According to r²SCAN+rVV10, Mg2CdO3(001) surface (Immm) has a surface ionization energy of 5.0 eV.